Simulation summary

- PtCoO2(01-12) (R-3m) on a Cr2AlC(10-10) (P6_3/mmc) substrate: r2SCAN+rVV10 work of separation (WoS) 2.49 J m⁻², shortest interatomic distance across the interface 1.91 Å, contact potential difference Φ(PtCoO2) − Φ(Cr2AlC) 0.56 eV
- In2O3(110) (bixbyite structure)–Sn(100) interface: r2SCAN+rVV10 (remark: this method failed a lab check: a work of adhesion's change between two substrates) interfacial cleavage energy 1.02 J m⁻², interfacial work of adhesion (bounded above by 2γ of the metal) 1.02 J m⁻², equilibrium wetting angle θeq 44 °
- HgF2(110) (Fm-3m) on an AlSb(110) (F-43m) substrate, fit 2: r2SCAN+rVV10 work of separation (WoS) 2.55 J m⁻², shortest interatomic distance across the interface 1.68 Å
- LaYO3(100) (Pnma) on a Cu2CdGeSe4(001) (I-42m) substrate: r2SCAN+rVV10 work of separation (WoS) 0.762 J m⁻², shortest interatomic distance across the interface 1.94 Å, dipole-induced potential shift at the interface -1.08 eV
- Ar(100) (Fm-3m) on an InPO4(011) (Cmcm) substrate: r2SCAN+rVV10 work of separation (WoS) 0.173 J m⁻², shortest interatomic distance across the interface 3.05 Å, dipole-induced potential shift at the interface -0.620 eV
- CdF2(110) (Fm-3m) on a SnO2(100) (P4_2/mnm) substrate, fit 2: r2SCAN+rVV10 work of separation (WoS) 1.27 J m⁻², shortest interatomic distance across the interface 2.01 Å, dipole-induced potential shift at the interface -2.07 eV
- FeSe2(010) (Pnnm) on a Cs2PbCl6(100) (Fm-3m) substrate: r2SCAN+rVV10 work of separation (WoS) 0.232 J m⁻², shortest interatomic distance across the interface 2.31 Å, dipole-induced potential shift at the interface 0.301 eV
- Pm-3m Ti3InN(110) on Pnma LaYO3(100): r2SCAN+rVV10 (remark: this method failed a lab check: work of separation) work of separation (WoS) 2.32 J m⁻²